* CaLa6Mg2 (C2/m): r²SCAN (remark: metallic, and in good metals electrons carry most of the heat) ratio of bulk modulus to shear modulus 1.63, longitudinal sound velocity 3.17 km s⁻¹, v_t 1.84 km s⁻¹, mean sound velocity v_m 2.04 km s⁻¹, Debye temperature θ_D 185 K, minimum lattice contribution to the thermal conductivity 0.35 W/m·K
* MoCu6Zn (P4/mmm): GGA-PBEsol density of states within about 0.2 eV of the Fermi energy 0.711 states/eV per atom, G_VRH 53.04 GPa, Young's modulus (Voigt–Reuss–Hill average) 144.1 GPa, stiffness matrix element C11 209.1 GPa, stiffness matrix element C12 144.1 GPa, stiffness matrix element C13 158.6 GPa
* Y3Sc (P63/mmc): r²SCAN theoretical density 4.12 g/cc
* Ti3Ta (Imm2), (100) surface plane, 7.0 Å thick film: GGA-PBEsol density of states within about 0.2 eV of the Fermi energy 1.502 states/eV per atom
* NiAs-type AlAs, substitutional Nb on the Al site (NbAl), on 1 of 36 sublattice sites: GGA-PBEsol (remark: doubtful) substitution energy 0.12 eV
* Hg3Be5S7Se (P3m1), +0.8% (10-10) biaxial strain: r²SCAN computed min. direct gap 0.543 eV
* VRhB3 (Cmcm): r²SCAN current spin polarization P (majority minus minority) 0.00 %, lowest intraband plasma frequency over all polarization directions 2.88 eV, intraband plasma frequency maximised over crystal directions 4.21 eV, resistivity–mean free path product 14.8 10⁻¹⁶ Ω m², ρλ along the best axis 11.7 10⁻¹⁶ Ω m², resistivity times electron mean free path along the axis where the product is largest 28.6 10⁻¹⁶ Ω m²
* IrF3 (01-12) (R-3c)/B6O (01-12) (R-3m) heterojunction: r2SCAN+rVV10 with HSE06 band edges valence band offset E_v(film) − E_v(substrate) -0.52 eV, conduction band offset E_c(film) − E_c(substrate) -0.09 eV
* Ti6Sn7O26 (C2/c): r²SCAN computed direct band gap 3.08 eV
* AuCrS2 (R-3m), (01-12) surface plane: r²SCAN surface energy σ 0.57 J/m^2
* Ca4Zn3Al (R-3m): r²SCAN reflectance at 450 nm 60 %, reflectance at 550 nm 55 %, reflectance at 633 nm 47 %, reflectance at 650 nm 47 %
* SnNb3O6 (P63/mcm): r²SCAN reflectance at 450 nm 32 %, reflectance at 550 nm 26 %, reflectance at 633 nm 26 %, reflectance at 650 nm 27 %